DFT results

r2SCAN meta-GGA run on Cu12AlLi3 (Im-3m, cubic) finished: density of states within about 0.4 eV of the Fermi level = 0.302 states/eV per atom, energy of mixing from LiCu3 and AlCu3 in the Pm-3m structure = -9.487 meV/atom
r²SCAN+D3(BJ) run on CdI2-type TiTe2 finished: density of states within about 0.4 eV of the Fermi level = 0.453 states/eV per atom
r2SCAN meta-GGA run on Y4Pd3Cu (Pmm2) finished: density of states within about 0.4 eV of the Fermi level = 0.645 states/eV per atom
HSE12 run on 4Hb-TaS2 finished: density of states within about 0.4 eV of the Fermi level = 0.399 states/eV per atom
r²SCAN+SOC run on SnLa8Sb3Te4 (R-3m, rhombohedral), neutral Sb on the Te site (SbTe) (site 1 of 2), 32-atom cell finished: density of states within about 0.4 eV of the Fermi level = 0.360 states/eV per atom
DFT (PBEsol) run on TaNbWMn (Imm2) finished: density of states within about 0.4 eV of the Fermi level = 0.629 states/eV per atom, highest zone-centre vibration of the computed cell = 241.3 cm⁻¹
r²SCAN+SOC run on beta-MoGe2 (I4/mmm, tetragonal), Sc incorporated on the Ge sublattice (ScGe), 1 in 18 finished: density of states within about 0.4 eV of the Fermi level = 0.280 states/eV per atom
HSE06 hybrid DFT run on Ta3Ti2Ge3 (P6_3/mcm, hexagonal), neutral Ti on the Ta site (TiTa), 32-atom cell (remark: doubtful: the cells may differ in a second way, such as a distortion that only some of them made, so their differences needn't come from the stated change) finished: density of states within about 0.4 eV of the Fermi level = 0.482 states/eV per atom
rev-vdW-DF2 run on VMo3Se4Te4 (Pm, monoclinic) finished: density of states within about 0.4 eV of the Fermi level = 0.404 states/eV per atom
SOGGA11 run on Nb11Ti (P2/m, monoclinic) finished: density of states within about 0.4 eV of the Fermi level = 1.471 states/eV per atom
DFT (PBEsol) run on La4Ni3O8 (I4/mmm) (remark: doubtful: two programs disagree under PBEsol) finished: density of states within about 0.4 eV of the Fermi level = 0.305 states/eV per atom
r2SCAN meta-GGA run on SnCu2Sb (Amm2, orthorhombic) (remark: doubtful) finished: density of states within about 0.4 eV of the Fermi level = 0.406 states/eV per atom
r2SCAN meta-GGA run on Ga6Ag5Mg (C2/m, monoclinic), neutral Mg on the Ga site (MgGa) (site 2 of 2), 36-atom cell finished: density of states within about 0.4 eV of the Fermi level = 0.315 states/eV per atom
WC run on NiPt2 (Immm, orthorhombic), spins ferromagnetic finished: density of states within about 0.4 eV of the Fermi level = 1.530 states/eV per atom, spin polarisation near the Fermi level = -30.17 %, largest spin moment on one atom = 0.755 μB
SCAN+rVV10 run on Nb3Mo13 (Amm2) (remark: doubtful) finished: density of states within about 0.4 eV of the Fermi level = 0.464 states/eV per atom
DFT (PBEsol) run on AgNiCo3Nb (R3m, rhombohedral) finished: density of states within about 0.4 eV of the Fermi level = 1.112 states/eV per atom, spin polarisation near the Fermi level = -39.83 %, largest spin moment on one atom = 0.869 μB